| crystal | space group | theory | remark | result |
|---|---|---|---|---|
| Ba1 Li2 Si1 | Pmmn | r2SCAN + SOC | The undoped crystal's own electrons and holes change the coefficient by 10 μV/K or more up to 10²⁰ per cm³ at 300 K, up to 10²⁰ at 600 K and up to 10²⁰ at 900 K, and the second set's often at heavier doping and lower temperature too. Those values hang on the overlap, and on giving electrons and holes the same relaxation time. r2SCAN can close a real gap. HSE06 gives these bands no gap | undoped thermopower S at 300 K with relaxation time inversely proportional to the DOS -4 μV K⁻¹; undoped thermopower S at 600 K with relaxation time inversely proportional to the DOS -5 μV K⁻¹; undoped thermopower S at 900 K with relaxation time inversely proportional to the DOS -2 μV K⁻¹ |
| Cu1 Ga1 S2 | Pmn21 | r2SCAN + SOC | The undoped crystal's own electrons and holes change the coefficient by 10 μV/K or more up to 10¹⁹ per cm³ at 300 K, up to 10²⁰ at 600 K and up to 10²⁰ at 900 K, and the second set's often at heavier doping and lower temperature too. Those values, of which some even have their sign reversed, hang on the gap, and on giving electrons and holes the same relaxation time. r2SCAN can close a real gap. HSE06 gives these bands a gap of 0.73 eV | undoped thermopower S at 300 K with relaxation time inversely proportional to the DOS -73 μV K⁻¹; undoped thermopower S at 600 K with relaxation time inversely proportional to the DOS -64 μV K⁻¹; undoped thermopower S at 900 K with relaxation time inversely proportional to the DOS -57 μV K⁻¹ |
| Ba2NCl | R-3m | r2SCAN + SOC | The undoped crystal's own electrons and holes change the coefficient by 10 μV/K or more up to 10¹⁸ per cm³ at 900 K, and the second set's often at heavier doping and lower temperature too. Those values hang on the gap, and on giving electrons and holes the same relaxation time. r2SCAN usually makes a gap too narrow. HSE06 gives these bands a gap of 1.88 eV | undoped thermopower S at 600 K with relaxation time inversely proportional to the DOS -1017 μV K⁻¹; undoped thermopower S at 900 K with relaxation time inversely proportional to the DOS -703 μV K⁻¹ |
| Cu2 O3 Si1 | Cmc21 | r2SCAN + SOC | - | undoped thermopower S at 900 K with relaxation time inversely proportional to the DOS -915 μV K⁻¹ |
| β′-Mg9Si5 | - | r2SCAN + SOC | The undoped crystal's own electrons and holes change the coefficient by 10 μV/K or more up to 10¹⁹ per cm³ at 300 K, up to 10¹⁹ at 600 K and up to 10²⁰ at 900 K, and the second set's often at heavier doping and lower temperature too. Those values, of which some even have their sign reversed, hang on the gap, and on giving electrons and holes the same relaxation time. r2SCAN usually makes a gap too narrow. HSE06 gives these bands a gap of 0.17 eV | undoped thermopower S at 600 K with relaxation time inversely proportional to the DOS 26 μV K⁻¹; undoped thermopower S at 900 K with relaxation time inversely proportional to the DOS 24 μV K⁻¹ |
| Sb1 Te1 | P-3m1 | HSE06 + SOC | - | undoped thermopower S at 300 K with relaxation time inversely proportional to the DOS 11 μV K⁻¹; undoped thermopower S at 600 K with relaxation time inversely proportional to the DOS -17 μV K⁻¹; undoped thermopower S at 900 K with relaxation time inversely proportional to the DOS -11 μV K⁻¹ |
| Ag1 Er1 Sn1 | P63mc | r2SCAN + SOC | The undoped crystal's own electrons and holes change the coefficient by 10 μV/K or more up to 10²⁰ per cm³ at 300 K, up to 10²⁰ at 600 K and up to 10²¹ at 900 K, and the second set's often at heavier doping and lower temperature too. Those values, of which some even have their sign reversed, hang on the overlap, and on giving electrons and holes the same relaxation time. r2SCAN can close a real gap. In the DFT code and without spin-orbit coupling, HSE06 gives these bands no gap | undoped thermopower S at 300 K with relaxation time inversely proportional to the DOS 5 μV K⁻¹; undoped thermopower S at 600 K with relaxation time inversely proportional to the DOS 10 μV K⁻¹; undoped thermopower S at 900 K with relaxation time inversely proportional to the DOS 11 μV K⁻¹ |
| half-Heusler HoPtBi | - | HSE06 | - | undoped thermopower S at 300 K with relaxation time inversely proportional to the DOS -60 μV K⁻¹; undoped thermopower S at 600 K with relaxation time inversely proportional to the DOS -40 μV K⁻¹; undoped thermopower S at 900 K with relaxation time inversely proportional to the DOS -26 μV K⁻¹ |
| Cs2 S3 | Cmc21 | r2SCAN + SOC | The undoped crystal's own electrons and holes change the coefficient by 10 μV/K or more up to 10¹⁸ per cm³ at 900 K, and the second set's often at heavier doping and lower temperature too. Those values hang on the gap, and on giving electrons and holes the same relaxation time. r2SCAN usually makes a gap too narrow. HSE06 gives these bands a gap of 2.41 eV; The holes are so heavy that they may hop rather than move in bands, which the calculation assumes | undoped thermopower S at 900 K with relaxation time inversely proportional to the DOS -934 μV K⁻¹ |
| Sr2Ca2Bi2Se | I4/mmm | HSE06 + SOC | - | undoped thermopower S at 600 K with relaxation time inversely proportional to the DOS -406 μV K⁻¹; undoped thermopower S at 900 K with relaxation time inversely proportional to the DOS -273 μV K⁻¹ |
| Ni1 Ru1 Sb2 Zr2 | I-42d | r2SCAN + SOC | The undoped crystal's own electrons and holes change the coefficient by 10 μV/K or more up to 10¹⁸ per cm³ at 600 K and up to 10¹⁹ at 900 K, and the second set's often at heavier doping and lower temperature too. Those values, of which some even have their sign reversed, hang on the gap, and on giving electrons and holes the same relaxation time. HSE06 gives these bands a gap of 0.83 eV | undoped thermopower S at 300 K with relaxation time inversely proportional to the DOS 476 μV K⁻¹; undoped thermopower S at 900 K with relaxation time inversely proportional to the DOS -173 μV K⁻¹ |
| AsSe2 | C2 | HSE06 + SOC | - | undoped thermopower S at 900 K with relaxation time inversely proportional to the DOS 454 μV K⁻¹ |